Calculated properties

[LDA] Cs2AgPbBr5Cl (No. 107): unit cell volume = 650.6 Å³, number of atoms in the cell = 20
[MS-B86bl] SnGe (P-6m2): unit-cell volume (8 atoms) = 234.2 Å³, volume per atom = 29.27 Å³
[PET-OMAD-S (machine-learned potential)] HfAg (No. 51): unit cell volume = 75.04 Å³, number of formula units Z = 2
[r2SCAN] SrCa12Mg6 (R-3): conventional cell volume (hexagonal axes) = 2087 Å³, number of formula units Z = 3